{"formula": "Y3Zr3RuBi2", "sg": "P-62m, #189", "xc": "r2SCAN+rVV10", "NN Zr–Ru separation [Å]": 2.73, "NN Y–Bi separation [Å]": 3.20}
{"formula": "YRuAl", "sg": "P-62m, #189", "xc": "GGA-PBEsol", "frequency of the lowest Γ-point optical mode (negative values denote imaginary frequencies) [cm^-1]": 106.0}
{"formula": "LuHS", "sg": "P-6m2, #187", "xc": "r2SCAN + SOC", "energy separation of the spin-split valence bands [meV]": 0.00, "energy separation of the spin-split conduction bands [meV]": 0.00}
{"formula": "Cr3In", "sg": "Pm-3n, #223", "xc": "BEEF-vdW", "DOS within ~0.2 eV of EF [states/eV per atom]": 0.918}
{"formula": "Sr3GaTi2O9", "sg": "P-3m1, #164", "xc": "r²SCAN", "electron occupation of the 4s subshell per gallium atom": 0.5, "band center ε_4s − EF of occupied Ga states [eV]": -5.92, "electron occupation of the 4p subshell per gallium atom": 0.7, "band center ε_4p − EF of occupied Ga states [eV]": -3.79, "electron occupation of the 3d subshell per titanium atom": 2.0, "band center ε_3d − EF of occupied Ti states [eV]": -3.08}
{"formula": "K2MoBr5Cl", "sg": "C2, #5", "xc": "HSE", "calculated band gap [eV]": 1.26}
{"formula": "C17H20O", "sg": "Cc, #9", "xc": "r2SCAN+rVV10", "bulk modulus K [GPa]": 11}
{"formula": "GaAsO3", "sg": "Cm, #8", "xc": "r2SCAN shifted to the HSE06 gap", "threshold energy for direct absorption of 1 per micrometer [eV]": 5.54, "calculated E_onset − Eg [eV]": 1.16, "threshold energy for direct absorption of 10 per micrometer [eV]": 6.27, "linear absorption coefficient (direct transitions, 589 nm) [per μm]": 0.00, "ideal PCE at 0.5 μm absorber thickness (direct transitions only) [%]": 0.0}